When rhombohedral Ge2Bi2S2Te3 (space group R3m) is calculated with rev-vdW-DF2, the unit cell volume (hexagonal axes) is 800.2 Å³ and the number of formula units Z is 3.
We ran r2SCAN+U on monoclinic Li4Ni3Mn3W2O16 (space group Cm) and found that its unit cell volume (Z = 2) is 570.6 Å³.
When tetragonal KMgBi (space group P4/nmm) is calculated with SevenNet-0 (machine-learned potential), the unit cell volume (6 atoms) is 211.8 Å³.
We ran DFT-r2SCAN on monoclinic Ru3AgCu4 (space group Cm) and found that its unit cell volume is 211.2 Å³, its number of formula units Z is 2 and its volume per atom is 13.20 Å³.
We ran r2SCAN+U+rVV10 on monoclinic Zn2MnSnO6 (space group C2) and found that its unit cell volume is 1792 Å³, its number of formula units Z is 16 and its volume per atom is 11.20 Å³.
When triclinic Be4Ni3Al5O16 (space group P1) is calculated with DFT-HSE06, the unit cell volume is 230.4 Å³ and the number of atoms in the cell is 28.
When trigonal Er3Sb2Te (space group P-3m1) is calculated with DFT-HSE06, the unit cell volume is 173.4 Å³ and the number of formula units Z is 1.
We ran DFT (LDA) on trigonal GaSbO4 (space group P3121) and found that its unit cell volume (18 atoms) is 252.7 Å³.
When beta-HGaO2 is calculated with DFT-r2SCAN, the unit cell volume is 63.12 Å³, the number of atoms in the cell is 8 and the volume per atom is 7.890 Å³.
When LaAl2 (space group P42/mmc) is calculated with DFT-r2SCAN, the unit cell volume is 617.3 Å³, the number of atoms in the cell is 24 and the volume per atom is 25.72 Å³.
We ran DFT-r2SCAN on rhombohedral NaLa2TaS6 (space group R3) and found that its unit cell volume (hexagonal axes) is 748.4 Å³ and its number of atoms in the cell is 30.
We ran DFT-r2SCAN on hexagonal Hf3AuCu2Zn3 (space group P-62m) and found that its unit cell volume (9 atoms) is 147.4 Å³ and its volume per atom is 16.38 Å³.
When ferroelectric LiTaO3 is calculated with MACE-MPA-0 (machine-learned potential), the unit cell volume (hexagonal axes, 30 atoms) is 326.0 Å³.
When orthorhombic CsSrBr3 (space group Pnma) is calculated with PET-OMat-S (machine-learned potential), the unit cell volume (Z = 4) is 848.5 Å³ and the volume per atom is 42.43 Å³.
When orthorhombic Li3Sb (space group Immm) is calculated with BLYP, the unit cell volume (Z = 2) is 145.2 Å³.
We ran WC on cubic Cu5Sn (space group F-43m) and found that its unit cell volume (Z = 4) is 321.9 Å³.